cubic SrHg (100)/cubic CsPbBr3 (100) was studied in r²SCAN+rVV10, where its shortest interfacial contact distance equals 3.10 angstrom and its interface dipole equals -0.943 eV.
hcp Os (10-11)/tetragonal Cu2ZnGeSe4 (103) was studied in r²SCAN+rVV10, where its shortest interfacial contact distance equals 2.44 angstrom and its interface dipole equals 0.698 eV.
tetragonal Sn (110)/CdSb-type ZnAs (001) was studied in r²SCAN+rVV10, where its shortest interfacial contact distance equals 2.61 angstrom and its interface dipole equals -0.0207 eV.
Within r²SCAN+rVV10, cubic PtSn2 (111)/hexagonal Li3As (0001) is found to have a shortest interfacial contact distance of 2.63 angstrom and an interface dipole of 2.49 eV.
bcc Nb (110)/rhombohedral NaInSe2 (10-14) was studied in r²SCAN+rVV10, where its shortest interfacial contact distance equals 2.54 angstrom and its interface dipole equals 1.02 eV.
Within r²SCAN+rVV10, hexagonal C (0001)/orthorhombic Ca3VN3 (010) is found to have a shortest interfacial contact distance of 3.02 angstrom and an interface dipole of 2.02 eV.
Within r²SCAN+rVV10, trigonal SiO2 (01-11)/tetragonal ZnP2 (001) is found to have a shortest interfacial contact distance of 1.63 angstrom.
orthorhombic MoP2 (010)/wurtz-stannite Cu2CdSiSe4 (110) was studied in r²SCAN+rVV10, where its shortest interfacial contact distance equals 2.20 angstrom and its interface dipole equals 0.12 eV.
413 MAX phase AlTi4N3 (0001)/Ruddlesden-Popper Ba2ZrS4 (001) was studied in r²SCAN+rVV10, where its shortest interfacial contact distance equals 2.39 angstrom and its interface dipole equals 2.69 eV.
hexagonal Tb (10-11)/rhombohedral SrZrN2 (10-14) was studied in r²SCAN+rVV10, where its shortest interfacial contact distance equals 2.24 angstrom and its interface dipole equals 1.17 eV.
C2/m TaAs2(20-1) on P-4m2 AlInAs2(100) [zincblende (110)] was studied in r²SCAN+rVV10, where its shortest interfacial contact distance equals 2.41 angstrom and its interface dipole equals 0.65 eV.
Within r²SCAN+rVV10, trigonal BeF2 (10-10)/orthorhombic ScAlN2 (110) [wurtzite (10-10)] is found to have a shortest interfacial contact distance of 1.63 angstrom.
cubic Cu3Au (110)/trigonal BaMg2P2 (0001) was studied in r²SCAN+rVV10, where its shortest interfacial contact distance equals 2.32 angstrom and its interface dipole equals 1.45 eV.
Within r²SCAN+rVV10, Fm-3m Ag(100) on I41md NbP(001), fit 2 is found to have a shortest interfacial contact distance of 2.67 angstrom.
hexagonal La (0001)/tetragonal Bi2O2Se (101) was studied in r²SCAN+rVV10, where its shortest interfacial contact distance equals 2.35 angstrom.
tetragonal CdSnAs2 (100)/tetragonal Ga2Te5 (121) was studied in r²SCAN+rVV10, where its shortest interfacial contact distance equals 2.44 angstrom.
Within r²SCAN+rVV10, rock-salt HoS (100)/tetragonal Ca3BN3 (110) is found to have a shortest interfacial contact distance of 2.20 angstrom and an interface dipole of 0.82 eV.
Within r²SCAN+rVV10, tetragonal Sn (110)/orthorhombic AlInN2 (010) [wurtzite (10-10)], lattice match 2 is found to have a shortest interfacial contact distance of 2.18 angstrom and an interface dipole of 0.378 eV.
tetragonal Pb2ZrTiO6 (100) [perovskite (110)]/tetragonal ZnCN2 (100) was studied in r²SCAN+rVV10, where its shortest interfacial contact distance equals 1.92 angstrom.
TaN (11-20) [P-62m]/bcc W (100), lattice match 3 was studied in r²SCAN+rVV10, where its shortest interfacial contact distance equals 1.98 angstrom.
Within r²SCAN+rVV10, rock-salt ErAs (100)/tetragonal SnO2 (110) is found to have a shortest interfacial contact distance of 2.21 angstrom and an interface dipole of -1.86 eV.
Within r²SCAN+rVV10, cubic TiIr3 (100)/tetragonal ZrO2 (100) is found to have a shortest interfacial contact distance of 1.99 angstrom and an interface dipole of 2.15 eV.
F-43m CdTe(100) on P43212 Y2Ge2O7(001) was studied in r²SCAN+rVV10, where its shortest interfacial contact distance equals 2.19 angstrom.
Within r²SCAN+rVV10, tetragonal NbO2 (100)/cubic C (110) is found to have a shortest interfacial contact distance of 1.42 angstrom.
Within r²SCAN+rVV10, rock-salt NdS (100)/tetragonal Ba3TiS5 (001) is found to have a shortest interfacial contact distance of 2.71 angstrom and an interface dipole of 0.54 eV.
β-W (110)/tetragonal AlInP2 (100) [zincblende (110)] was studied in r²SCAN+rVV10, where its shortest interfacial contact distance equals 2.40 angstrom and its interface dipole equals -0.48 eV.
hexagonal TiB2 (10-11)/rhombohedral Ga2O3 (0001) was studied in r²SCAN+rVV10, where its shortest interfacial contact distance equals 1.49 angstrom and its interface dipole equals 0.07 eV.
Within r²SCAN+rVV10, Pnma TiB(001) on Fd-3m ZnGa2O4(100) is found to have a shortest interfacial contact distance of 1.45 angstrom and an interface dipole of -1.35 eV.
Cmcm YGe3(010) on Fm-3m LaSe(100) was studied in r²SCAN+rVV10, where its shortest interfacial contact distance equals 3.05 angstrom and its ΔΦ (film relative to the substrate) equals 2.85 eV.
Within r²SCAN+rVV10, Fm-3m CoSi2(110) on Pnma GeSe(001) is found to have a shortest interfacial contact distance of 2.25 angstrom and an interface dipole of 0.70 eV.
Within r²SCAN+rVV10, cubic VN (100)/tetragonal Ba2CaWO6 (001) is found to have a shortest interfacial contact distance of 2.01 angstrom and an interface dipole of 0.64 eV.
Within r²SCAN+rVV10, fcc Au (111)/orthorhombic Ca2Sn (001) is found to have a shortest interfacial contact distance of 2.74 angstrom and an interface dipole of 2.34 eV.